Calculated properties

crystal & symmetry & functional & result \\
\hline
Li$_5$Pd & P$\bar{6}$2m & HSE06 & unit cell volume 97.45 Å³; number of formula units Z 1 \\
CuCd$_2$ScTe$_4$ & C2 & PET-OMAD-S (machine-learned potential) & unit cell volume (Z = 2) 509.0 Å³ \\
Ga$_4$BAs$_3$Sb$_2$ & Cm & PBEsol & unit cell volume (20 atoms) 454.7 Å³; volume per atom 22.73 Å³ \\
PtAu & R$\bar{3}$m & PBE & cell volume (hexagonal axes, 6 atoms) 100.0 Å³ \\
Sr$_3$HfTi$_2$O$_9$ & P4/mmm & r2SCAN & conventional cell volume (Z = 1) 189.8 Å³ \\
Ba4C2N4Br2ICl & P1 & r2SCAN & conventional cell volume (14 atoms) 380.3 Å³; volume per atom 27.17 Å³ \\
Mg$_2$Ag$_5$Zn$_5$ & C2/m & r2SCAN+rVV10 & unit cell volume 379.4 Å³; number of formula units Z 2; volume per atom 15.81 Å³ \\
YMn6Co6 & #12 & PBE & conventional cell volume 327.6 Å³; number of atoms in the cell 26 \\
Tl$_2$SrTe$_2$ & P$\bar{3}$m1 & r2SCAN & conventional cell volume 194.5 Å³; number of formula units Z 1; volume per atom 38.91 Å³ \\
LaAg & R$\bar{3}$m & PBEsol & unit cell volume (hexagonal axes, Z = 3) 158.2 Å³ \\
In2TeSe & R3m & PBE+D3(BJ) & unit cell volume (hexagonal axes) 381.2 Å³; number of atoms in the cell 12 \\
hcp aluminum & - & HISS & cell volume 32.41 Å³; number of atoms in the cell 2 \\